crystal & symmetry & method & remark & result \\
\hline
Ca2SnGeS4 & P2/m & MS1 & - & unit-cell volume (8 atoms) 187.7 Å³ \\
In3GaN3As & Pm & GFN1-xTB (tight binding) & - & unit-cell volume 143.6 Å³; number of atoms in the cell 8; volume per atom 17.95 Å³ \\
RbPo & Pbam & r2SCAN+rVV10 & - & unit-cell volume 326.0 Å³; number of formula units Z 4; volume per atom 40.75 Å³ \\
GaBr2I & P63/mmc & HISS & - & unit-cell volume (8 atoms) 343.3 Å³ \\
Hf3SiO8 & P-43m & r2SCAN & - & unit-cell volume (12 atoms) 124.9 Å³; volume per atom 10.41 Å³ \\
CdI2-type platinum(IV) selenide & - & optB88-vdW & doubtful: it relaxed to a cell whose proportions differ from the given one's by over 8% & unit-cell volume 65.44 Å³; number of formula units Z 1 \\
trigonal Au1 Pd2 Se3 & No. 164 & r2SCAN & - & unit-cell volume (Z = 2) 240.0 Å³ \\
rhombohedral lead(II) titanate & No. 160 & rMS-RPBEl & - & unit-cell volume (hexagonal axes, 15 atoms) 192.2 Å³ \\
tetragonal Au1 Rh1 Ta1 & No. 107 & PBEsol & - & unit-cell volume (6 atoms) 96.05 Å³ \\
cubic silicon monotelluride & No. 225 & r2SCAN+rVV10 & - & unit-cell volume 190.8 Å³; number of atoms in the cell 8; volume per atom 23.85 Å³ \\
monoclinic O5 Pd1 Ru1 Y1 & No. 14 & HSE06 & - & unit-cell volume (32 atoms) 378.6 Å³ \\
cubic Ga1 Hf3 & No. 221 & r2SCAN & - & unit-cell volume 79.08 Å³; number of formula units Z 1 \\
Cd2ZnSTe2 & P3m1 & MACE-MPA-0+D3(BJ) (machine-learned potential) & - & unit-cell volume 178.5 Å³; number of atoms in the cell 6 \\
rhombohedral Al1 As1 Cd1 Se1 & No. 160 & TPSS & - & unit-cell volume (hexagonal axes, Z = 3) 311.2 Å³ \\
TaNbC & P31m & HSE06 & - & unit-cell volume 123.8 Å³; number of formula units Z 3 \\
La2Y2Al3Ga & P-4m2 & PBEsol & - & unit-cell volume 194.4 Å³; number of formula units Z 1; volume per atom 24.31 Å³ \\
tetragonal Ag1 Fe1 & No. 123 & EAM (force field) & - & unit-cell volume 29.95 Å³; number of atoms in the cell 2 \\
YGe3 & Cmcm & SevenNet-l3i5 (machine-learned potential) & - & unit-cell volume 335.8 Å³; number of formula units Z 4; volume per atom 20.99 Å³ \\
rhombohedral Mg1 Sn2 & No. 155 & PBEsol & - & unit-cell volume (hexagonal axes, Z = 6) 442.2 Å³ \\
Hg3Nb2O2F8 & P1 & r2SCAN+rVV10 & - & unit-cell volume (Z = 1) 244.6 Å³; volume per atom 16.31 Å³ \\
orthorhombic Ge3 La2 Mg3 & No. 55 & r2SCAN & - & unit-cell volume (32 atoms) 785.6 Å³ \\
tetragonal Te2 Zr3 & No. 139 & r2SCAN+rVV10 & - & unit-cell volume 256.1 Å³; number of atoms in the cell 10; volume per atom 25.61 Å³ \\
orthorhombic Hg2 Te3 Zn1 & No. 44 & LDA & - & unit-cell volume 372.2 Å³; number of formula units Z 2; volume per atom 31.01 Å³ \\
ErNi2ScO5 & P-1 & r2SCAN+U & - & unit-cell volume 383.4 Å³; number of atoms in the cell 36; volume per atom 10.65 Å³ \\